Simulation summary

1. hexagonal In$_2$TeSe [P$\bar{6}$m2], Te-site vacancy (V$_\text{Te}$), in the growth regime where the defect forms most readily: r2SCAN+rVV10 with HSE06 band edges defect formation energy at the valence band maximum (q = +2) 1.74 eV, defect formation energy at the valence band maximum (q = +1) 1.35 eV, defect formation energy at the valence band maximum (q = 0) 0.85 eV, defect formation energy at the valence band maximum (q = -1) 1.78 eV, defect formation energy at the valence band maximum (q = -2) 3.00 eV
2. cubic Pt$_2$Ga$_2$O$_7$ [Fd$\bar{3}$m]: DFT-r2SCAN electron effective mass m* 0.96 m₀